First-principles data

[PET-OMat-S (machine-learned potential)] IN2ScV2 [P-6m2, hexagonal]: cell volume V = 85.16 Å³, number of atoms in the cell = 6
[r2SCAN+U] Na3Mg2WO6 [C2/m]: unit-cell volume = 260.9 Å³, number of atoms in the cell = 24
[rigid-ion Morse (force field)] O4SiSn [Pmn21, orthorhombic]: unit cell volume = 121.5 Å³, number of formula units Z = 2
[DFT-PBEsol] rock-salt potassium hydride: volume of the conventional unit cell (Z = 4) = 176.1 Å³